| compound | space group | case | functional | result |
|---|---|---|---|---|
| In3Al2Sb3As2 | Cm | - | GGA-PBEsol | median optical excitation energy 3.120 eV |
| TaRu₃Al₂ | No. 123 | - | r2SCAN meta-GGA | cell volume per atom 14 Å^3/atom |
| Cs₂Se₂S | No. 26 | (111) facet | r2SCAN meta-GGA | γ_surf 0.2 J/m2 |
| NpH3CPO5 | P-1 | - | r2SCAN+rVV10 | C45 -2.7 GPa; C46 1.7 GPa; C56 0.2 GPa |
| Fe₆B₂P | No. 71 | - | r2SCAN meta-GGA | computed Eg 0.0 eV |
| Rb2CeUO6 | Fm-3m | - | r2SCAN shifted to the HSE06 gap + spin-orbit coupling | photon energy at which the direct absorption coefficient reaches 10 μm⁻¹ 3.89 eV; α at 589 nm (direct transitions only) 0.00 per μm; ideal PCE at 0.5 μm absorber thickness (direct transitions only) 1.1 % |
| WGeAs | C2/m | - | r2SCAN meta-GGA | C46 14.7 GPa |
| P₂TeSe₆ | No. 146 | - | r2SCAN+rVV10 shifted to the HSE06 gap | computed absorption onset relative to the band gap 0.17 eV; photon energy at which the direct absorption coefficient reaches 10 μm⁻¹ 2.06 eV; α at 589 nm (direct transitions only) 20 per μm; ideal PCE at 0.5 μm absorber thickness (direct transitions only) 20.2 % |